We ran GGA-PBEsol on Co4N (space group Pm-3m) and found that its current weighted mean free path at 300 K is 5.6 nm and its currents spin polarisation towards the majority is 43 %.